| formula | symmetry | theory | remark | result |
|---|---|---|---|---|
| Sc2Ti2Ni8AlGa3 | Cm, no. 8 | DFT-r2SCAN | - | volume of the unit cell (32 atoms) 437.2 Å³ |
| WRe4C3 | P6_3/mmc, no. 194 | DFT-r2SCAN | - | volume of the unit cell 180.2 Å³; number of atoms in the cell 16; volume per atom 11.26 Å³ |
| ordered Mg1.5Zn1.5Au | Cmcm, no. 63 | DFT-r2SCAN | - | cell volume V 556.2 Å³; number of atoms in the cell 32; volume per atom 17.38 Å³ |
| AlB3NP3 | Pm | DFT-r2SCAN | - | cell volume V 95.40 Å³; number of formula units Z 1 |
| carbon dioxide (CO2) | P4_2/mnm, no. 136 | rev-vdW-DF2 | - | volume of the unit cell 84.18 Å³; number of atoms in the cell 6; volume per atom 14.03 Å³ |
| RuIr | R-3m, no. 166 | DFT-r2SCAN | - | volume of the conventional unit cell (hexagonal axes) 83.57 Å³; number of atoms in the cell 6 |
| InBrF2 | P3221 | r²SCAN+rVV10 | - | volume of the conventional unit cell (24 atoms) 439.4 Å³ |
| AlGaP2 | P-4m2, no. 115 | DFT-PBE | - | conventional cell volume 83.46 Å³; number of formula units Z 1 |
| Ru2ZnSi | Fm-3m, no. 225 | DFT-r2SCAN | - | unit cell volume (Z = 4) 203.5 Å³ |
| SrCaCu4O4 | I-4m2, no. 119 | DFT-PBEsol | - | conventional cell volume (20 atoms) 271.3 Å³ |
| TlBiOF2 | Pm | DFT-r2SCAN | - | cell volume V 96.15 Å³; number of formula units Z 1; volume per atom 19.23 Å³ |
| La2Cu3Si5 | P4mm, no. 99 | DFT-PBEsol | - | unit cell volume 168.9 Å³; number of atoms in the cell 10; volume per atom 16.89 Å³ |
| Y5Ni2Au3Pb5 | Imm2, no. 44 | DFT-r2SCAN | - | unit cell volume (30 atoms) 742.8 Å³ |
| Sr2CrWO6 double perovskite | I4/m, no. 87 | DFT-r2SCAN | - | cell volume (Z = 2) 240.0 Å³ |
| Ni2PtCu5 | I4/mmm, no. 139 | DFT-r2SCAN | - | cell volume 187.4 Å³; number of formula units Z 2 |
| hafnium germanate (HfGeO4) | Pmn2_1, no. 31 | DFT-PBE | - | unit cell volume (Z = 2) 134.1 Å³; volume per atom 11.17 Å³ |
| BaV2O6 | Pbam | DFT-r2SCAN | - | unit cell volume 236.1 Å³; number of formula units Z 2 |
| Li2Zn2AsP | P-4m2, no. 115 | DFT (LDA) | - | unit-cell volume 92.57 Å³; number of formula units Z 1 |
| Zr3O2 | P-3m1, no. 164 | DFT-r2SCAN | - | unit cell volume 72.30 Å³; number of atoms in the cell 5 |
| Na2RuO3 | C2/m, no. 12 | DFT-PBE | - | unit cell volume 277.4 Å³; number of formula units Z 4 |
| Au2HfIn | Fm-3m, no. 225 | DFT-r2SCAN | - | volume of the unit cell 305.1 Å³; number of atoms in the cell 16; volume per atom 19.07 Å³ |
| Sc6IrO12 | R-3 | DFT-HSE06 | - | unit cell volume (hexagonal axes) 641.9 Å³; number of formula units Z 3 |
| Sc4HfZrIn2 | I4/mmm | DFT-HSE06 | - | conventional cell volume 369.1 Å³; number of atoms in the cell 16 |
| Sr2SnSe3S | Ama2, no. 40 | r²SCAN+rVV10 | - | unit-cell volume 818.7 Å³; number of formula units Z 4; volume per atom 29.24 Å³ |
| In5AlP4Sb2 | P3m1, no. 156 | SevenNet-l3i5 (machine-learned potential) | - | volume of the conventional unit cell (12 atoms) 342.5 Å³ |
| SmBi2O4Cl | P4/mmm, no. 123 | PBEsol+D3(BJ)+U | doubtful: the cell isn't fully relaxed | conventional cell volume 129.9 Å³; number of atoms in the cell 8 |
| ZrSeTe | P-1 | rev-vdW-DF2 | - | cell volume V 166.4 Å³; number of atoms in the cell 6 |
| Sn2GePb | I-42d, no. 122 | DFT-PBEsol | - | cell volume V 526.8 Å³; number of atoms in the cell 16 |
| LiMgGa | P-3m1, no. 164 | DFT-r2SCAN | - | conventional cell volume 106.4 Å³; number of atoms in the cell 6; volume per atom 17.74 Å³ |
| Tl2MnF4 | I4/mmm | DFT-PBEsol | - | volume of the unit cell 242.2 Å³; number of formula units Z 2 |
| Cu2CdIn2Se3S2 | Cm | DFT-PBEsol | - | volume of the conventional unit cell 467.8 Å³; number of formula units Z 2 |
| Au3Ag2 | I4/mmm | PET-OMAD-S (machine-learned potential) | - | cell volume V 168.1 Å³; number of formula units Z 2; volume per atom 16.81 Å³ |